Computed values

ZrLi2Na2SO3 (space group #8) | GGA-PBEsol | volume of the unit cell (18 atoms): 240.0 Å³
In4Hg13As12Se36 (space group #5) | r²SCAN+rVV10 | cell volume (130 atoms): 3900 Å³
strontium bismuth selenide (Sr3Bi2Se6) (space group #166) | MACE-MPA-0+D3(BJ) (machine-learned potential) | unit cell volume (hexagonal axes): 968.6 Å³ | number of atoms in the cell: 33
alpha-titanium | EAM (force field) | conventional cell volume: 35.74 Å³ | number of atoms in the cell: 2
HgCsBrI2 (space group #11) | GGA-PBEsol | volume of the conventional unit cell: 446.2 Å³ | number of atoms in the cell: 10
titanium(IV) sulfide (space group #12) | HSE | cell volume (24 atoms): 523.6 Å³
PdSiSe3 (space group C2/m) | rev-vdW-DF2 | unit-cell volume (20 atoms): 478.6 Å³
barium iron zirconium oxide (BaFe2ZrO6) (space group #146) | MACE-MPA-0 (machine-learned potential) | conventional cell volume (hexagonal axes, 30 atoms): 387.7 Å³ | volume per atom: 12.92 Å³
Sc-Cu-In compound Sc3Cu2In (space group #123) | PET-OMAD-S (machine-learned potential) | unit cell volume: 109.5 Å³ | number of formula units Z: 1
Nb3K3RbSbO12 (space group #166) | r²SCAN | volume of the unit cell (hexagonal axes, Z = 3): 892.8 Å³
NaLaTc2O6 (space group Pmc21) | r²SCAN | unit cell volume: 240.4 Å³ | number of atoms in the cell: 20
indium aluminum gallium oxide (InAl2GaO6) (space group #146) | GGA-PBE | cell volume V (hexagonal axes): 299.9 Å³ | number of formula units Z: 3 | volume per atom: 9.997 Å³
AsTe (space group #63) | r²SCAN+rVV10 | unit cell volume: 212.2 Å³ | number of formula units Z: 4 | volume per atom: 26.52 Å³
Ra7BaPt (space group I4mm) | r²SCAN | volume of the unit cell: 1168 Å³ | number of formula units Z: 2
A15 GaNb3 | r²SCAN+rVV10 | unit cell volume (Z = 2): 136.5 Å³
lanthanum ruthenium iron oxide (LaRu2FeO6) (space group #146) | SevenNet-l3i5 (machine-learned potential) | volume of the unit cell (hexagonal axes, Z = 3): 357.6 Å³
Nb2CBi MAX phase | r²SCAN | conventional cell volume (8 atoms): 135.1 Å³
Cd2SSe (space group R3m) | Stillinger-Weber (force field) | cell volume V (hexagonal axes): 314.8 Å³ | number of formula units Z: 3
magnesium tin zinc oxide (MgSnZn2O4) (space group #8) | DFT-LDA | cell volume (Z = 2): 191.2 Å³
Pd-Au-Al compound Pd5AuAl (space group #123) | r²SCAN | unit cell volume (7 atoms): 110.4 Å³
BaMg4Si3 (space group P4/mmm) | SevenNet-l3i5 (machine-learned potential) | volume of the unit cell: 184.4 Å³ | number of atoms in the cell: 8
Y-Rh-Sn compound YRh5Sn2 (space group #71) | r²SCAN | cell volume (16 atoms): 289.6 Å³
Th2SrN2F4 (space group #139) | r²SCAN | cell volume V (Z = 2): 289.1 Å³
Ta3Al (space group Pm-3n) | r²SCAN | unit cell volume: 139.0 Å³ | number of formula units Z: 2